Compound & Symmetry & Case & Functional & Remark & Result \\
\hline
ordered Mg$_{0.5}$Hg$_{0.25}$Cd$_{0.25}$Se & I$\bar{4}$2m & $\mathrm{v_{Se}}$ & DD-RSH-CAM & further charges may be stable & (+2/0) level relative to the valence band maximum 1.59 eV; (+2/0) level's depth below the conduction band minimum 0.99 eV \\
KV$_2$Br$_8$ & C2/m & - & r²SCAN+U+rVV10 & - & magnetic polarization J 0.091 T; spin polarization at E$_F$ 100 % \\
BaAg2SiSe4 & I-42m & - & r²SCAN+rVV10 & - & average net Bader charge per Ag atom 0.31 e; average net Bader charge per Ba atom 1.49 e; average net Bader charge per Si atom 2.25 e; average net Bader charge per Se atom -1.09 e \\
NaTaO$_3$/NaNbO$_3$ heterojunction, pseudomorphic on NaTaO$_3$(001) & - & - & a dielectric-dependent hybrid + SOC & this method failed a lab check: barrier for electrons & E$_c$(NaNbO$_3$) - E$_c$(NaTaO$_3$) -0.749 eV \\
rutile TiO$_2$ & - & $\mathrm{P_{i}}$ & DFT-HSE06 & - & free-to-bound emission linewidth at 300 K (hole capture in charge state +4) 0.71 eV \\
La3Bi2Se & P-3m1 & - & r²SCAN+rVV10 & - & number of 5d electrons per lanthanum atom in filled states 2.0; number of 4f electrons per lanthanum atom in filled states 0.2; centroid of the occupied La 4f PDOS (E$_F$ = 0) -1.81 eV; number of 6s electrons per bismuth atom in filled states 1.6; centroid of the occupied Bi 6s PDOS (E$_F$ = 0) -10.67 eV; number of 6p electrons per bismuth atom in filled states 3.7 \\
LiNbO3-type ZnGeO3 & R3c & - & BEEF-vdW & - & highest zone-center phonon frequency of the computed cell 674.6 1/cm \\
SrAg$_3$Ti$_4$O$_{12}$ & Im$\bar{3}$ & - & r²SCAN shifted to the HSE06 gap & - & direct optical absorption coefficient α at λ = 589 nm 53 per μm; ideal PCE at 0.5 μm absorber thickness (direct transitions only) 19.7 % \\
ZrPdAl & P$\bar{6}$2m & - & DFT-r2SCAN & - & heat of formation -0.8 eV atom⁻¹ \\
La$_3$TeO$_7$ & Cmcm & - & DFT-r2SCAN & - & ⟨V$_{Bader}$⟩(La) 18.8 Å^3; ⟨V$_{Bader}$⟩(Te) 11.4 Å^3; ⟨V$_{Bader}$⟩(O) 15.0 Å^3 \\
Ni$_{15}$IrZn$_4$ & P4/mmm & - & DFT-r2SCAN & - & cell volume per atom 11 Å^3/atom \\
(111) LiSCN surface & Pnma & S termination above Li (out of LiS) and C, from the bulk band edges & DFT-r2SCAN & - & surface EA 2.2 eV \\